Computed values

- tetragonal LiCd2InTe4 (lithium cadmium indium telluride) (I-42m, #121), (1 0 2) slab: r²SCAN+rVV10 γ_surf 0.41 J/m2
- Sc3AsSe2 (R-3m), (01-18) surface: r2SCAN γ_surf 0.92 J/m2
- tetragonal RaRh2P4 (radium rhodium phosphide) (I4/mmm, #139), (3 2 1) slab: r2SCAN γ_surf 0.70 J/m2
- orthorhombic Hg2GeO4 (Fddd, #70), (1 1 1) slab, terminated by Hg over O: r2SCAN γ_surf 0.71 J/m2
- tetragonal UCuAs2 (uranium copper arsenide) (P4/nmm, #129), (1 0 0) slab, slab thickness = 7.8 Å: PET-OMat-S (machine-learned potential) γ_surf 1.08 J/m2
- tetragonal HfTaC2 (hafnium tantalum carbide) (P4/mmm, #123), (1 0 0) slab, terminated by a half layer of HfC over TaC: r2SCAN γ_surf 2.58 J/m2
- hexagonal ScOsGe (scandium osmium germanide) (P-62m, #189), (20-21) slab: r2SCAN γ_surf 2.02 J/m2
- orthorhombic Ti2Pd3 intermetallic (Cmcm, #63), (1 0 0) slab, terminated by Pd over Ti: r2SCAN γ_surf 1.97 J/m2